DFT-r2SCAN gives Ba3Mg2Au4 (C2/m) a DOS at EF with SOC of 0.68 per eV per atom.
DFT-r2SCAN gives ordered W₀.₅Mo₀.₅Rh (I4/mmm, tetragonal) a DOS at EF with SOC of 0.45 per eV per atom.